* a-B0.64Si0.31Sr0.05Ox: r2SCAN with HSE06's shift (remark: a learned potential made the glass) computed Tauc gap 7.623 eV, refractive index at 633 nm 1.482
* a-Ge–As–Te (39 at.% Ge, 26 at.% As and 35 at.% Te): r2SCAN with HSE06's shift (remark: a learned potential made the glass; this method failed a lab check: Tauc gap, between like materials) computed Tauc gap 0.459 eV